rhombohedral bismuth ferrite, +5.4% shear strain between [1-100] and [11-20] by LMBJ -> max. atomic spin moment ms 4.024 Bohr magnetons [observed: unstrained BiFeO3 (R3c): ordered moment 3.8 μB (for Fe, approximate)]
diyttrium carbide (Y2C) (No. 194) by r2SCAN meta-GGA -> calculated energy band gap 0.00 eV [observed: Y2C (R-3m): band gap 0 eV (metallic, no gap)]
C18H32MnN2O8P2 (P-1) by r²SCAN+rVV10 -> net magnetization 0.08 μB/atom
Sr2LaWO6 (strontium lanthanum tungsten oxide) (No. 2) by r²SCAN+U -> antiferromagnetic transition temperature 13 K, mean-field critical temperature 20 K, Weiss temperature -8.7 K, total magnon bandwidth W_mag 6.8 meV